{"compound": "VNi₂Ag", "space_group": "P4/mmm", "method": "r2SCAN+rVV10", "calculated bandgap energy [eV]": 0.00}
{"compound": "Hf₄PdAg", "space_group": "P4/mmm", "method": "r2SCAN", "calculated bandgap energy [eV]": 0.00}
{"compound": "KInS₂", "space_group": "C2/c", "method": "HSE06+D3", "calculated bandgap energy [eV]": 3.32}
{"compound": "C₁₄H₈Fe₂N₆O₄S₄", "space_group": "P1̄", "system": "at p = 6 GPa", "method": "DD-RSH-CAM", "calculated bandgap energy [eV]": 3.65}
{"compound": "NbPd₁₅Sn₄", "space_group": "P4/mmm", "method": "r2SCAN", "calculated bandgap energy [eV]": 0.00}
{"compound": "Al₃AsSb₂", "space_group": "P3m1", "system": "-2.4% equibiaxial strain in (0001), other strain components zero", "method": "r2SCAN", "calculated bandgap energy [eV]": 0.99}
{"compound": "CuAl6(PO4)4(OH)8·4H2O", "space_group": "P-1", "method": "r2SCAN", "calculated bandgap energy [eV]": 1.97}
{"compound": "SrPdSb (112̄0) surface", "space_group": "P6₃/mmc", "system": "6.7 Å thick layer", "method": "HSE06", "calculated bandgap energy [eV]": 0.00}
{"compound": "BaMnSi", "space_group": "P4/nmm", "method": "r2SCAN+D3(BJ)+SOC", "calculated bandgap energy [eV]": 0.00}
{"compound": "C₂₈H₂₂O₂S₄", "space_group": "P2₁/c", "system": "at p = 2 GPa", "method": "RS-DDH", "calculated bandgap energy [eV]": 1.81}
{"compound": "Y₂Cu₂Te", "space_group": "P6̄m2", "method": "HSE06", "calculated bandgap energy [eV]": 0.00}
{"compound": "C₅H₅BF₄KNO", "space_group": "Pbcm", "method": "HSE06", "calculated bandgap energy [eV]": 4.98}